| formula | space group | functional | conventional cell volume (Z = 2) [Å³] |
|---|---|---|---|
| tantalum niobium telluride Ta2Nb3Te4 | Cm | HSE12s | 384.9 |